Crystal; Symmetry; Method; Result
K3Ni2Cl2F5; I4/mmm, #139; r²SCAN+U; magnetic moment 0.00 μB per formula unit
magnesium aluminate spinel; -; r2SCAN; net moment 0.00 μB per formula unit
ThSe2; Pnma; rev-vdW-DF2; net magnetic moment 0.00 μB per formula unit
Ca3AgAlAs2Se2; P2/m, #10; HSE06; net moment 0.00 μB per formula unit
Sr2Ta5O9; P4/mmm, #123; r²SCAN+rVV10; total magnetic moment per formula unit 0.00 μB
fcc palladium hydride; -; PBE; net magnetic moment 0.00 μB per formula unit
Cd2Ge2AsP3; C2; HSE06; total spin moment 0.00 μB/formula unit
NbGeSb; P4/nmm, #129; r2SCAN; total spin moment 0.00 μB/formula unit
Y3GaN; Pm-3m, #221; r2SCAN; magnetic moment per formula unit 0.00 μB
KMo2O2Cl7; C2/c; r²SCAN+U+rVV10; net moment per formula unit 2.00 μB
SrCa(O2)2; C2/m, #12; r²SCAN+rVV10; net moment 0.00 μB/formula unit
Hg5O3; C2, #5; rev-vdW-DF2; total magnetic moment 0.00 μB per formula unit